{"formula": "CrO3", "sg": "C2/c", "xc": "r2SCAN+rVV10 shifted to the HSE06 gap", "n (λ = 589 nm, E at 3° to c)": 2.19, "principal refractive index at 589 nm (axis close to the bc-plane normal)": 2.29, "refractive index n along [010] at λ = 589 nm": 2.32, "experiment": "CrO3 (Ama2): refractive index 1.874 (film, at 564 nm)"}
{"formula": "PbLuCuSe3", "sg": "Cmcm", "xc": "r2SCAN shifted to the HSE06 gap", "refractive index for 589 nm light polarised parallel to the a-axis": 3.72, "refractive index n along [010] at λ = 589 nm": 3.49, "real part of the refractive index for E ∥ c at 589 nm": 3.50}